At the r2SCAN+rVV10 level, Ba3ZrS5 (space group I4/mcm, tetragonal) shows a bulk over shear modulus of 1.71, a longitudinal sound speed of 4.15 km/s, a transverse sound speed of 2.38 km/s, a mean sound speed of 2.64 km/s, a Debye temperature of 257 K and a minimum lattice thermal conductivity of 0.53 W/(m K).